{"formula": "Hf5Nb2Te4", "sg": "I4mm", "xc": "GGA-PBE", "volume of the unit cell [Å³]": 552.4, "number of atoms in the cell": 22}
{"formula": "AsClTe", "sg": "P3m1", "xc": "r2SCAN+D3(BJ)", "unit cell volume [Å³]": 80.17, "number of formula units Z": 1}
{"formula": "CoFeMo5", "sg": "Amm2", "xc": "GGA-PBEsol", "volume of the conventional unit cell (Z = 4) [Å³]": 395.1}
{"formula": "Ba6Cu2Ir", "sg": "Pnnm", "xc": "r²SCAN", "cell volume V [Å³]": 824.4, "number of formula units Z": 2}
{"formula": "WPt3", "sg": "Pmmn", "xc": "PET-OMAD-S (machine-learned potential)", "volume of the conventional unit cell [Å³]": 119.9, "number of atoms in the cell": 8}
{"formula": "NbTi3O8", "sg": "P63mc", "xc": "MACE-MPA-0 (machine-learned potential)", "cell volume (24 atoms) [Å³]": 294.6}
{"formula": "Hf9Ni11", "sg": "I4/m", "xc": "MACE-MPA-0 (machine-learned potential)", "unit cell volume (Z = 2) [Å³]": 629.9, "volume per atom [Å³]": 15.75}
{"formula": "GaP2", "sg": "Pa-3", "xc": "r2SCAN-L", "conventional cell volume (Z = 4) [Å³]": 214.9}
{"formula": "Nb2Ni2Sn", "sg": "Cmmm", "xc": "r²SCAN", "cell volume V (10 atoms) [Å³]": 154.7, "volume per atom [Å³]": 15.47}
{"formula": "Si6TaTi2", "sg": "C222", "xc": "r²SCAN", "cell volume V (18 atoms) [Å³]": 254.1, "volume per atom [Å³]": 14.12}
{"formula": "BaCa2Cu2N2Sr", "sg": "Amm2", "xc": "PET-OMat-S (machine-learned potential)", "conventional cell volume [Å³]": 365.9, "number of formula units Z": 2, "volume per atom [Å³]": 22.87}
{"formula": "CsGdO2", "sg": "P63/mmc", "xc": "r2SCAN+rVV10", "unit-cell volume [Å³]": 150.3, "number of formula units Z": 2, "volume per atom [Å³]": 18.79}
{"formula": "BeLi2S4Sn", "sg": "I-4", "xc": "GGA-PBEsol", "volume of the unit cell (16 atoms) [Å³]": 309.7, "volume per atom [Å³]": 19.36}
{"formula": "C2TiW2", "sg": "Immm", "xc": "r2SCAN+rVV10", "unit-cell volume (Z = 2) [Å³]": 116.5}
{"formula": "Ag2HgS2Se2Sn", "sg": "P1", "xc": "r²SCAN", "cell volume [Å³]": 422.1, "number of atoms in the cell": 16}
{"formula": "AlGa2As3", "sg": "I-4m2", "xc": "GGA-PBE", "unit cell volume (12 atoms) [Å³]": 283.6, "volume per atom [Å³]": 23.63}
{"formula": "Al2Fe2NdY", "sg": "Amm2", "xc": "GGA-PBE", "cell volume V [Å³]": 451.2, "number of formula units Z": 4, "volume per atom [Å³]": 18.80}
{"formula": "CaSe4Sn2Zn", "sg": "P4mm", "xc": "rev-vdW-DF2", "cell volume V [Å³]": 207.6, "number of formula units Z": 1, "volume per atom [Å³]": 25.94}
{"formula": "Ag2Co3Ni3", "sg": "P3m1", "xc": "GGA-PBEsol", "cell volume V (8 atoms) [Å³]": 96.59, "volume per atom [Å³]": 12.07}
{"formula": "MgRuAl", "sg": "Pmmm", "xc": "r²SCAN", "unit cell volume [Å³]": 54.78, "number of atoms in the cell": 3}
{"formula": "BC4CuN4", "sg": "P-43m", "xc": "PET-OMAD-S (machine-learned potential)", "unit cell volume (Z = 1) [Å³]": 154.9}
{"formula": "NaInSi2O6", "sg": "C2/c", "xc": "SevenNet-0+D3(BJ) (machine-learned potential)", "unit cell volume (Z = 4) [Å³]": 471.9}
{"formula": "HgMn5S4Se2", "sg": "P3m1", "xc": "HSE", "volume of the unit cell [Å³]": 294.2, "number of formula units Z": 1, "volume per atom [Å³]": 24.52}
{"formula": "LiNbO3", "sg": "Pna2_1", "xc": "GGA-PBEsol", "cell volume V (20 atoms) [Å³]": 210.2, "volume per atom [Å³]": 10.51}
{"formula": "Cl6HgK2Sn", "sg": "P4/mmm", "xc": "GGA-PBE", "volume of the unit cell [Å³]": 323.5, "number of formula units Z": 1}
{"formula": "FrNaCdS2", "sg": "I-4m2", "xc": "r2SCAN+rVV10", "conventional cell volume (10 atoms) [Å³]": 279.4}
{"formula": "Ta2GaC", "sg": "R3m", "xc": "r2SCAN+SOC", "unit-cell volume (hexagonal axes) [Å³]": 169.4, "number of atoms in the cell": 12}
{"formula": "SnS", "sg": "P213", "xc": "r2SCAN+rVV10", "cell volume V (Z = 4) [Å³]": 212.4, "volume per atom [Å³]": 26.55}
{"formula": "MnFePt2Ni7", "sg": "Cm", "xc": "GGA-PBEsol", "unit cell volume (Z = 2) [Å³]": 255.2}
{"formula": "CrNaSSe", "sg": "R3m", "xc": "GGA-PBE", "cell volume V (hexagonal axes, 12 atoms) [Å³]": 235.1}
{"formula": "Al4GaP5", "sg": "I-4m2", "xc": "GFN1-xTB (tight binding)", "unit-cell volume [Å³]": 432.7, "number of formula units Z": 2, "volume per atom [Å³]": 21.64}
{"formula": "BiMn2O6P", "sg": "Cmcm", "xc": "r2SCAN+U", "unit cell volume [Å³]": 534.8, "number of formula units Z": 4}